Calculated properties

Task: estimate the r2SCAN result for kieserite (MgSO4·H2O).
Answer: CV at 50 K 16.2 J/(mol K), CV at 100 K 47.7 J/(mol K), CV at 200 K 93.6 J/(mol K), CV at 298 K 124.2 J/(mol K), CV at 600 K 171.9 J/(mol K) and CV at 1000 K 195.3 J/(mol K)
In experiments on it, the heat capacity is 139 J/(mol K) for MgSO4(H2O)1 (282 K).

Q: What does r2SCAN give for RbTcF8 in P4/nmm?
A: The CV at 50 K is 72 J/(mol K), the CV at 100 K is 102 J/(mol K), the CV at 200 K is 162 J/(mol K), the CV at 298 K is 198 J/(mol K), the CV at 600 K is 234 J/(mol K) and the CV at 1000 K is 244 J/(mol K).